When monoclinic ordered FeSe1.5S0.5 in Pm is calculated with GGA-PBEsol, the average linear thermal expansion coefficient at 300 K is 8.323 ×10⁻⁶ K⁻¹, the macroscopic Grüneisen parameter at 300 K is 1.507, the heat capacity at constant pressure (300 K) is 66.81 J/(mol K) and the S(298.15 K) is 70.32 J/(mol K).
We ran PBEsol, harmonic, at constant volume on rhombohedral LiNdSe2 in R-3m (element: Li) and found that its constant-volume heat capacity at 298 K (PBEsol, harmonic approximation) is 96.0 J/(mol K).
We ran GGA-PBEsol on tetragonal Pd2ZrSi2 in I4/mmm and found that its lowest optical-branch frequency at the BZ center (negative for an imaginary mode) is 75.33 cm^-1, its average linear thermal expansion coefficient at 300 K is 9.320 ×10⁻⁶ K⁻¹, its macroscopic Grüneisen parameter at 300 K is 2.010, its heat capacity at constant pressure (300 K) is 115.80 J/(mol K) and its S(298.15 K) is 150.20 J/(mol K).
We ran GGA-PBEsol on tetragonal ordered Nb0.5Ta0.5W in P4/mmm and found that its lowest optical-branch frequency at the BZ center (negative for an imaginary mode) is 143.9 cm^-1, its average linear thermal expansion coefficient at 300 K is 5.325 ×10⁻⁶ K⁻¹, its macroscopic Grüneisen parameter at 300 K is 1.709, its heat capacity at constant pressure (300 K) is 48.50 J/(mol K) and its S(298.15 K) is 66.14 J/(mol K).
When YZn5 in P6/mmm is calculated with PET-OMAD-S (machine-learned potential), the lowest optical-branch frequency at the BZ center (negative for an imaginary mode) is 78.86 cm^-1, the average linear thermal expansion coefficient at 300 K is 18.29 ×10⁻⁶ K⁻¹, the in-plane (⊥ c) coefficient of linear thermal expansion at 300 K is 22.21 ×10⁻⁶ K⁻¹, the linear expansion coefficient α∥c at 300 K is 10.44 ×10⁻⁶ K⁻¹, the macroscopic Grüneisen parameter at 300 K is 1.973 and the heat capacity at constant pressure (300 K) is 148.02 J/(mol K).
When Hf2BN in R3m is calculated with PBEsol, quasi-harmonic to first order, at constant pressure, the Cp at 300 K (PBEsol) is 77.6 J/(mol K).
We ran r²SCAN, harmonic on tetragonal Li8Ca3MgF16 in P4/nmm and found that its r2SCAN ratio of the top to the bottom of the first phonon gap (1 if gapless) is 1, its zero-point energy (r2SCAN) is 57.2 meV per atom and its S_vib(298 K, r2SCAN) is 557 J/(mol K).
When orthorhombic YTcB2 in Pnma is calculated with PBEsol, quasi-harmonic to first order, at constant pressure, with the electrons' part, if any, the Cp at 300 K (PBEsol) is 77.6 J/(mol K).
When CsCl-type MgSc is calculated with PET-OMAD-S (machine-learned potential), the average linear thermal expansion coefficient at 300 K is 16.02 ×10⁻⁶ K⁻¹, the macroscopic Grüneisen parameter at 300 K is 1.315, the heat capacity at constant pressure (300 K) is 47.68 J/(mol K) and the S(298.15 K) is 64.22 J/(mol K).
When tetragonal ordered Mg0.5Zn0.5Te in P-4m2 is calculated with PET-OMAD-S (machine-learned potential), the lowest optical-branch frequency at the BZ center (negative for an imaginary mode) is 51.90 cm^-1, the average linear thermal expansion coefficient at 300 K is 7.610 ×10⁻⁶ K⁻¹, the macroscopic Grüneisen parameter at 300 K is 0.727, the heat capacity at constant pressure (300 K) is 47.74 J/(mol K) and the S(298.15 K) is 80.30 J/(mol K).
We ran GGA-PBEsol on rhombohedral ordered In0.5Ga0.5P0.5As0.5 in R3m and found that its lowest optical-branch frequency at the BZ center (negative for an imaginary mode) is 54.36 cm^-1, its average linear thermal expansion coefficient at 300 K is 5.684 ×10⁻⁶ K⁻¹, its in-plane (⊥ c) coefficient of linear thermal expansion at 300 K is 5.794 ×10⁻⁶ K⁻¹, its linear expansion coefficient α∥c at 300 K is 5.464 ×10⁻⁶ K⁻¹, its macroscopic Grüneisen parameter at 300 K is 0.726 and its heat capacity at constant pressure (300 K) is 45.98 J/(mol K).
When Li3Tl2Pb in P-3m1 is calculated with PBEsol, quasi-harmonic to first order, at constant pressure, with the electrons' part, if any, the Cp at 300 K (PBEsol) is 150.0 J/(mol K).